1. Sc2Ti2N3 (space group C2/m), (001) surface: r²SCAN electron work function 3.78 eV
2. SrFeSbO5 (space group C2/c, #15): r2SCAN+U principal EFG component V_zz at the Sr site 12.3 ×10²¹ V/m², Sr-site field-gradient asymmetry parameter 0.07, abs(C_Q) for Sr 91.0 MHz, highest pure quadrupole resonance frequency of strontium 15.2 MHz, principal EFG component V_zz at the Fe site 2.89 ×10²¹ V/m², Fe-site field-gradient asymmetry parameter 0.99
3. PtTeSe (space group P3m1, #156): r2SCAN+rVV10 real part of the dielectric constant at a wavelength of 633 nm 5.1, ε_2 at 633 nm 27
4. Sr3Cu8Sn4 (space group P6_3mc, #186): r²SCAN 11 component of the elastic stiffness tensor in Voigt notation 119 GPa, 12 component of the elastic stiffness tensor in Voigt notation 46.4 GPa, 13 component of the elastic stiffness tensor in Voigt notation 44.0 GPa, 33 component of the elastic stiffness tensor in Voigt notation 108 GPa, 44 component of the elastic stiffness tensor in Voigt notation 33.8 GPa
5. MgPt4NiPd3 (space group Fmm2, #42): GGA-PBEsol average distance from Ni to its 12 nearest neighbors 2.702 Å
6. P6/mmm BaAg5(11-21) on F-43m BeSe(110): r2SCAN+rVV10 with HSE06 band edges (remark: this method failed a lab check: a barrier's change between two metals on one substrate) n-type Schottky barrier height 1.61 eV, p-type Schottky barrier height 1.73 eV
7. Li2MoO3(TeO3) (space group P21/c), at 300 K: r²SCAN lattice thermal conductivity along the a axis within a single 100 nm grain 2.3 W/(m·K), b-axis κ_ph within one 100 nm crystallite 1.5 W/(m·K), phonon thermal conductivity in the c direction inside one 100 nm grain 1.8 W/(m·K)
8. Ba(AsF6)F (space group P-1, #2): GW (G0W0 from r2SCAN) calculated VBM–CBM gap 8.96 eV
9. tetragonal SnO (001)/orthorhombic SnS (100) stack: r2SCAN+rVV10 with HSE06 band edges E_v(SnO) - E_v(SnS) 0.417 eV
10. MgPd3Sb2 (space group C2/m): r²SCAN cell volume per atom 19.2 A^3/atom
11. RhZn3 (space group I4/mmm, #139): r²SCAN average Bader volume per Rh atom 17.6 Å3, average Bader volume per Zn atom 12.1 Å3
12. Al2VF9 (space group P-3m1, #164): HSE06 calculated E_g (direct) 3.72 eV
13. HoAgZrS4 (space group Imma, #74): r²SCAN (remark: 4f levels left out) calculated E_g (direct) 0.88 eV
14. Zn2P2S6 (space group C2/m, #12), P vacancy (V_P): r2SCAN+rVV10 with HSE06 band edges unpaired electron count at charge +1 0.00, unpaired electron count at charge 0 1, unpaired electron count at charge -1 0.00, unpaired electron count at charge -3 0.00
15. Pa2Fe3Co (space group Pmna, #53): r²SCAN (remark: the magnetic order is undecided) net magnetization 0.06 Bohr magnetons per atom
16. EuCu4As2 (space group R-3m, #166): r²SCAN ħω_p (intraband, unscreened) 3.38 eV, energy of the lowest plasmon mode 15.06 eV, solar energy absorption of an opaque layer 55 %, daylight transmittance of a 10 nm film 27 %, hyperbolic bandwidth 0.00 eV, mean imaginary part of the interband dielectric function from 800 to 2500 nm 14
17. NbPd6Bi (space group P4/mmm): r²SCAN (remark: metallic, and in good metals electrons carry most of the heat) Pugh's ductility index (B/G) 3.51, longitudinal wave velocity 4.30 km/s, transverse sound velocity 1.95 km/s, Debye-averaged speed of sound 2.20 km/s, Debye characteristic temperature 258 K, minimum lattice thermal conductivity 0.71 W/(m·K)
18. D03-ordered Fe3Al: r2SCAN + spin-orbit coupling net spin magnetization 1.77 T [experiment: saturation magnetisation 1.1 T (293 K)]
19. Hf2Ta2B2C3 (space group P-3m1, #164): r²SCAN bulk elastic modulus 287 GPa
20. Zr2Co15Ni2 (space group R-3m, #166): r²SCAN bulk resistivity times mean free path along the axis where the product is largest 17.5 ×10⁻¹⁶ Ω m², current spin polarization 71 %
21. Mg2NbPd3 (space group P4/mmm, #123): r²SCAN bulk resistivity times mean free path along the axis where the product is largest 13.0 ×10⁻¹⁶ Ω m²
22. C8H9F8N4NiSb (space group P4/nmm): r2SCAN+rVV10 electron effective mass m* 3.70 m0
23. Al2Se3 (space group Cc, #9), Ti-on-Al substitution (Ti_Al), at (0, 0.07, 0), Wyckoff 4a: r2SCAN with HSE06 band edges unpaired electron count at charge +1 0.00, unpaired electron count at charge 0 1, unpaired electron count at charge -1 2
24. bcc Nb (111) on a cubic SrF2 (110) substrate, lattice match 4: r2SCAN+rVV10 (remark: this method failed a lab check: work of separation) work of interfacial separation 0.962 J/m²